Task: estimate the hybrid DFT (HSE06) result for NdNiO3 [Pnma] (remark: 4f levels left out).
Answer: calculated E_g (one spin channel) 3.91 eV

Task: estimate the r2SCAN+rVV10 result for Ge₃Se₂S [P-3m1, trigonal].
Answer: crystallographic density D_x 4.94 g/cm3, energy above the lowest-energy combination of other phases 19 meV atom⁻¹, E_coh 3.69 eV/atom and D(E_F) 0.07 per eV per atom

Q: What does HSE06 with spin–orbit coupling give for ZnS0.3125Se0.6875/AlAs0.6875P0.0625Sb0.25 on GaAs(110)?
A: The band offset VBM(first layer) − VBM(second layer) is -1.167 eV, the calculated band gap E_g of the first layer is 2.379 eV and the calculated band gap E_g of the second layer is 1.287 eV.

Task: estimate the DFT (r2SCAN) result for BiAlS₂ [P2/c, monoclinic] (remark: metallic, and in good metals electrons carry most of the heat).
Answer: K/G 2.94, longitudinal sound velocity v_L 4.45 km/s, shear sound velocity 2.15 km/s, v_m 2.42 km/s, Debye temperature 257 K and minimum lattice thermal conductivity κ_min 0.62 W/(m·K)

Task: estimate the r2SCAN+rVV10 result for KScSn2Cl8 [P-1].
Answer: formation energy from the elements -1.81 eV/atom

Q: What does hybrid DFT (HSE06) give for Na2BaTc2O3(PO4)2 [R32]?
A: The calculated VBM–CBM gap is 2.95 eV.

Task: estimate the DFT (r2SCAN) result for Hf₂RuRh [Pmma, orthorhombic].
Answer: volume per atom 17.0 A^3/atom

Q: What does DFT (r2SCAN) give for KRhNpS3 [Cmcm]?
A: The electron effective mass along [100] is 1.0 m_e, the electron effective mass m_e* along the c direction is 1.4 m_e and the electron effective mass along b is 19 m_e.